{"formula": "HfMnBr6", "sg": "R-3, No. 148", "case": "at the lattice parameters of MnPtBr6", "xc": "DFT-HSE06", "computed band gap [eV]": 3.62}
{"formula": "InIBr4", "sg": "C2/c, No. 15", "xc": "DFT-HSE06", "computed band gap [eV]": 2.97}